formula	space group	system	theory	remark	result
TiTc2Si (titanium technetium silicide)	No. 225	(211) slab	DFT-r2SCAN	-	E_surf 2.45 J/m2
RaRhF6 (radium rhodium fluoride)	No. 166	(11-20) slab, 3.8 Å thick layer	DFT-PBEsol	-	E_surf 0.23 J/m2
Hf5Si4 (hafnium silicide)	No. 92	C(i) defect	DFT-r2SCAN	-	E_b of one added C atom -0.48 eV; volume change on inserting one C atom 7.1 Å³; change in the cell's net magnetic moment due to a single carbon interstitial 0.00 Bohr magnetons
AgMg2InSe4 (silver magnesium indium selenide)	No. 121	electron carriers	HSE06+SOC	-	maximum power factor divided by relaxation time at room temperature 1.7 ×10¹⁰ W/(m K² s); maximum power factor divided by relaxation time at 600 K 4.6 ×10¹⁰ W/(m K² s); maximum power factor divided by relaxation time at 900 K 8.1 ×10¹⁰ W/(m K² s)
MoO3 (molybdenum oxide)	No. 191	-	DFT-r2SCAN	has imaginary modes; may be too low, without LO-TO splitting	upper limit of the phonon spectrum 985 cm^-1
Sr-Mg-Ga-Sn compound Sr2MgGa4Sn3	No. 115	-	DFT-r2SCAN	-	product of resistivity and electron mean free path along the least favourable axis 88.0 ×10⁻¹⁶ Ω m²
B19 MoIr	Pmma	-	PBEsol+SOC	-	Tc with μ* = 0.10 1.8 K; Tc with μ* = 0.16 0.38 K
zinc-blende ZnTe	-	Hf(Zn) defect	r2SCAN+rVV10 with HSE06 band edges	-	number of unpaired spins in charge state +2 0.00; number of unpaired spins in charge state +1 1; number of unpaired spins in charge state -1 1; number of unpaired spins in charge state -2 0.00
C9H9Br2CuN2	No. 12	-	r2SCAN+rVV10	-	average second-order on-site IFC of N atoms 700 N/m; average second-order on-site IFC of H atoms 229 N/m; average second-order on-site IFC of Cu atoms 45 N/m; average second-order on-site IFC of C atoms 802 N/m; average second-order on-site IFC of Br atoms 51 N/m
ordered Mg0.25Hg0.75Se0.25S0.25Te0.5	No. 6	-	HSEsol	-	computed E_g^dir 0.376 eV
Bi32Ca15GeO64	No. 12	-	DFT-HSE06	-	computed energy gap 1.89 eV
SrPd3Te (strontium palladium telluride)	No. 107	-	DFT-r2SCAN	-	g(E_F) 0.78 per eV per atom
Zr-Mn-Os compound Zr3MnOs2	No. 123	-	DFT-r2SCAN	-	mean atomic volume 17.9 Å³/atom
Sc2MgRuC	P4/mmm	-	DFT-r2SCAN	-	reflectance (λ = 450 nm) 49 %; reflectance (λ = 550 nm) 50 %; reflectance (λ = 633 nm) 54 %; reflectance (λ = 650 nm) 55 %
ordered RbEuSb0.5As0.5	No. 99	-	r2SCAN+rVV10	-	Eu magnetic moment 6.87 Bohr magnetons; Sb magnetic moment -0.07 Bohr magnetons; As magnetic moment -0.08 Bohr magnetons
Y-Ni-Ga compound YNi4Ga	No. 187	-	DFT-r2SCAN	-	Y 4d orbital occupancy per atom 2.2; occupied Y 4d band centre relative to E_F -2.76 eV; Ni 3d orbital occupancy per atom 8.9; occupied Ni 3d band centre relative to E_F -1.86 eV; Ga 4s orbital occupancy per atom 1.2; occupied Ga 4s band centre relative to E_F -7.37 eV
GdCuO3 (gadolinium copper oxide)	No. 62	calculated at 600 K	DFT-r2SCAN	-	phonon thermal conductivity (κ_ph) 4.5 W/(m K); lattice thermal conductivity κ_pure of isotopically pure material 4.5 W/(m K); phonon thermal conductivity for a grain size of 100 nm 3.4 W/(m K); phonon thermal diffusivity 1.3 mm²/s; C_V 3.34 MJ/(m³ K); heat-capacity-weighted anharmonic phonon linewidth as a percentage of frequency 3.0
AlYTeO6	No. 163	Cr(Te) defect, at the allowed chemical potentials that minimize its formation energy	r2SCAN with HSE06 band edges	further charges may be stable	charge-state 0 formation energy (E_F at the VB maximum) 2.34 eV; charge-state -1 formation energy (E_F at the VB maximum) 4.77 eV; charge-state -2 formation energy (E_F at the VB maximum) 7.98 eV; charge-state -3 formation energy (E_F at the VB maximum) 12.24 eV; charge-state -4 formation energy (E_F at the VB maximum) 17.66 eV
amorphous ZrO2	-	Pd(Zr) defect, average over sites	DFT-HSE06	this method failed its lab check; a learned potential made the glass	(2-/3-) defect level above the top of the valence band 3.76 eV; (2-/3-) defect level below the bottom of the conduction band 1.45 eV; (3-/4-) defect level above the top of the valence band 3.77 eV; (3-/4-) defect level below the bottom of the conduction band 1.44 eV; (+/-) defect level above the top of the valence band 1.49 eV; (+/-) defect level below the bottom of the conduction band 3.72 eV
CsLa2CuS4 (cesium lanthanum copper sulfide)	No. 63	-	r2SCAN+rVV10	-	mean Bader charge on cesium atoms 0.79 e; mean Bader charge on lanthanum atoms 1.89 e; mean Bader charge on copper atoms 0.46 e; mean Bader charge on sulfur atoms -1.26 e
Ba3Lu2O7 (barium lutetium oxide)	No. 139	-	DFT-r2SCAN	-	shear modulus of elasticity 56.0 GPa; elastic modulus 142 GPa; Poisson's ratio (μ) 0.27; crystal density 7.24 g/cm³; bulk modulus 102 GPa; elastic anisotropy index Aᵁ 0.23
BeIn2Se4 (beryllium indium selenide)	No. 121	-	r2SCAN+rVV10	-	average frequency weighted by the Be partial VDOS 443 cm^-1; average frequency weighted by the In partial VDOS 127 cm^-1; average frequency weighted by the Se partial VDOS 148 cm^-1
Ba2AlSb2	Ibam	-	r2SCAN+rVV10	-	mean Bader charge on barium atoms 1.24 e; mean Bader charge on aluminum atoms 1.13 e; mean Bader charge on antimony atoms -1.80 e
ordered Ga1.75Al0.25O3	No. 2	Cr(Ga) defect, Wyckoff site 2i, x = 0.09, y = 0.09, z = 0.7	r2SCAN with HSE06 band edges	-	PL band width W(300 K) for electron capture by the +2 state 0.72 eV